Calculated properties

When melt-quenched amorphous Fe0.55Co0.2Y0.05B0.2 is calculated with r2SCAN (remark: a learned potential made the glass), the density is 7.249 g/cm³, the mean coordination is 12.1, the mean bond length is 2.513 Å and the formation energy is -0.00260 eV/atom.
We ran r2SCAN on La2SrC6 [P21] and found that its density is 4.79 g/cm³, its energy above competing phases is 11 meV/atom and its cohesive energy is 6.46 eV/atom.
When InTa2N2 [Cmc21] is calculated with r2SCAN, the density is 11.82 g/cm³, the energy above competing phases is 43 meV/atom, the cohesive energy is 6.62 eV/atom and the states at Fermi level is 0.16 per eV per atom.
When Zn6BiIO12 [Pa-3] is calculated with r²SCAN+rVV10, the density is 6.70 g/cm³, the energy above competing phases is 17 meV/atom and the cohesive energy is 3.66 eV/atom.
When OsNbB [Pbam] is calculated with r2SCAN, the density is 13.25 g/cm³, the energy above competing phases is -24 meV/atom, the cohesive energy is 7.51 eV/atom and the states at Fermi level is 0.33 per eV per atom.
We ran r²SCAN+rVV10 on glassy Sn0.29In0.28Al0.25Zn0.18O1.55 (remark: a learned potential made the glass) and found that its density is 5.81 g/cm³.
When AlYN2 [P3121] is calculated with r2SCAN, the density is 4.55 g/cm³, the energy above competing phases is 144 meV/atom and the cohesive energy is 5.97 eV/atom.
We ran r²SCAN+rVV10 on glassy Zn0.4Si0.36B0.24O1.48 (remark: a learned potential made the glass) and found that its density is 3.295 g/cm³, its Young's modulus is 66.718 GPa, its mean coordination of the cations is 3.915, its mean bond length is 1.743 Å and its formation energy is -2.394 eV/atom.
We ran r2SCAN on Tb2PtCu [P21/m] and found that its density is 10.96 g/cm³, its energy above competing phases is -21 meV/atom and its states at Fermi level is 0.58 per eV per atom.
We ran r²SCAN+rVV10 on glassy Al0.85La0.15Ox (remark: a learned potential made the glass) and found that its density is 3.78 g/cm³.
We ran r²SCAN+rVV10 on GaCsO2 [I-42d] and found that its density is 5.57 g/cm³, its energy above competing phases is -119 meV/atom and its cohesive energy is 4.43 eV/atom.
When V3AlS6 [P-1] is calculated with r2SCAN, the density is 3.49 g/cm³, the energy above competing phases is 75 meV/atom, the cohesive energy is 4.70 eV/atom and the states at Fermi level is 0.18 per eV per atom.
We ran r2SCAN on ZnSr2Si [Amm2] and found that its density is 3.75 g/cm³, its energy above competing phases is 46 meV/atom, its cohesive energy is 2.81 eV/atom and its states at Fermi level is 0.37 per eV per atom.
When Mg2Ti3 [R-3m] is calculated with r2SCAN, the density is 3.382 g/cm³, the mean distance to the nearest neighbour is 2.867 Å, the lattice constant a is 4.741 Å, the lattice constant c is 14.54 Å and the mean distance from the Mg site to its 14 nearest neighbours is 3.100 Å.
When PbTl2S2 [R-3m] is calculated with r²SCAN+rVV10, the density is 7.96 g/cm³, the energy above competing phases is 3 meV/atom and the cohesive energy is 3.31 eV/atom.
We ran r2SCAN on Ca3SrSi4 [Pmm2] and found that its density is 2.69 g/cm³, its energy above competing phases is 10 meV/atom, its cohesive energy is 3.93 eV/atom and its states at Fermi level is 0.36 per eV per atom.
We ran r2SCAN on holmium pyrogermanate [C2/m] and found that its density is 6.38 g/cm³ and its energy above competing phases is 29 meV/atom.
We ran r²SCAN+U on TbVO3 [Pnma] and found that its density is 7.59 g/cm³.
When Au2Pt [P-3m1] is calculated with r²SCAN+rVV10, the density is 19.87 g/cm³, the energy above competing phases is 11 meV/atom, the cohesive energy is 4.57 eV/atom and the states at Fermi level is 0.40 per eV per atom.
We ran r2SCAN on Cr3AlC2 [P63/mmc] and found that its density is 5.26 g/cm³, its energy above competing phases is 34 meV/atom, its cohesive energy is 4.94 eV/atom and its states at Fermi level is 0.59 per eV per atom.
When potassium tritelluride [Pnma] is calculated with r²SCAN+rVV10, the density is 4.16 g/cm³, the energy above competing phases is -29 meV/atom and the cohesive energy is 2.73 eV/atom.
We ran r2SCAN on Cu8Bi [P21/c] and found that its density is 9.34 g/cm³, its energy above competing phases is 21 meV/atom, its cohesive energy is 3.69 eV/atom and its states at Fermi level is 0.29 per eV per atom.
When Mg2ZnTe3 [Cc] is calculated with r2SCAN, the density is 4.30 g/cm³, the energy above competing phases is 13 meV/atom and the cohesive energy is 2.83 eV/atom.
We ran r²SCAN+rVV10 on glassy Ti0.62Nb0.24La0.14O2.05 (remark: a learned potential made the glass) and found that its density is 4.59 g/cm³.